VW4Ge3 (I4/mcm) (-1.5% (001) biaxial strain) was studied in PBEsol+DMFT, where its linear specific heat coefficient γ equals 11.184 mJ/(mol K²).
YBr3 (R-3) was studied in r²SCAN+rVV10, where its heat capacity at 50 K and constant volume equals 49.6 J/(mol K), its heat capacity at 100 K and constant volume equals 77.6 J/(mol K), its heat capacity at 200 K and constant volume equals 92.8 J/(mol K), its heat capacity at 298 K and constant volume equals 96.4 J/(mol K), its heat capacity at 600 K and constant volume equals 98.8 J/(mol K) and its heat capacity at 1000 K and constant volume equals 99.6 J/(mol K).
monoclinic Ca2Nb2O7 was studied in DFT (r2SCAN), where its heat capacity at 50 K and constant volume equals 28 J/(mol K), its heat capacity at 100 K and constant volume equals 87 J/(mol K), its heat capacity at 200 K and constant volume equals 170 J/(mol K), its heat capacity at 298 K and constant volume equals 212 J/(mol K), its heat capacity at 600 K and constant volume equals 254 J/(mol K) and its heat capacity at 1000 K and constant volume equals 266 J/(mol K). As measured, Ca2Nb2O7 (phase not stated) has a heat capacity of 218.1 J/(mol K) (298.15 K).
Ag6PdF12 (R-3) was studied in DFT (r2SCAN), where its energy above the ground-state hull equals 3 meV atom⁻¹, its cohesive energy per atom equals 3.02 eV atom⁻¹, its total DOS at the Fermi energy equals 0.42 per eV per atom, its γ_band equals 18.8 mJ/(mol K²) and its mass density equals 5.85 g/cm^3.
SnFe3Ge2 (P6/mmm) (-0.5% uniaxial deformation along [11-20]) was studied in PBEsol+DMFT, where its linear specific heat coefficient γ equals 138.42 mJ/(mol K²).
Fr2CrI4 (I4/mmm) was studied in r²SCAN+U+rVV10, where its energy above the ground-state hull equals 21 meV atom⁻¹, its total DOS at the Fermi energy equals 0.11 per eV per atom, its γ_band equals 1.82 mJ/(mol K²), its mass density equals 5.30 g/cm^3 and its spin-orbit-corrected formation energy per atom equals -1.223 eV atom⁻¹.
Sc3S (Cmcm) was studied in DFT (PBEsol), where its lowest zone-center optical phonon frequency (negative if imaginary) equals 132.5 cm⁻¹, its coefficient of linear expansion at 300 K averaged over the three principal axes equals 11.78 ppm/K, its heat-capacity-weighted average of the mode Grüneisen parameters at 300 K equals 1.327, its isobaric heat capacity at 300 K equals 96.00 J/(mol K) and its absolute entropy at 298.15 K equals 115.16 J/(mol K).
Within r²SCAN+rVV10, La6AuTe5 (C2/m) is found to have an energy above the ground-state hull of 0.0 meV atom⁻¹, a cohesive energy per atom of 5.16 eV atom⁻¹, a total DOS at the Fermi energy of 0.52 per eV per atom, a γ_band of 14.8 mJ/(mol K²), a mass density of 6.94 g/cm^3 and a spin-orbit-corrected formation energy per atom of -1.686 eV atom⁻¹.
Li2UBr6 (C2/m) was studied in r²SCAN+U, where its heat capacity at 50 K and constant volume equals 114.3 J/(mol K), its heat capacity at 100 K and constant volume equals 173.7 J/(mol K), its heat capacity at 200 K and constant volume equals 207.9 J/(mol K), its heat capacity at 298 K and constant volume equals 216.9 J/(mol K), its heat capacity at 600 K and constant volume equals 222.3 J/(mol K) and its heat capacity at 1000 K and constant volume equals 224.1 J/(mol K).
K6NbAs4 (P63mc) was studied in r²SCAN+rVV10, where its energy above the ground-state hull equals 21 meV atom⁻¹, its cohesive energy per atom equals 2.85 eV atom⁻¹, its total DOS at the Fermi energy equals 0.85 per eV per atom, its γ_band equals 22.0 mJ/(mol K²) and its mass density equals 2.77 g/cm^3.
Within PBEsol+DMFT, ZrCo2In (Immm) is found to have a linear specific heat coefficient γ of 32.584 mJ/(mol K²).
delafossite CuAlO2 (R-3m) (element: Cu) was studied in r²SCAN, harmonic, where its ω_upper/ω_lower of the lowest phonon gap (r2SCAN, 1 if none) equals 1, its phonon zero-point energy computed with the r2SCAN functional equals 78.1 meV atom⁻¹, its lattice vibrational entropy (r2SCAN, T = 298 K) equals 64.4 J/(mol K), its Cu phonon band center from r2SCAN equals 174 cm⁻¹, its copper mean force constant ⟨F⟩ calculated with r2SCAN equals 173 N/m and its 1D u_rms(Cu) at 0 K (r2SCAN) equals 0.0445 angstrom. When it is measured, the standard entropy is 67 J/(mol K) (298 K).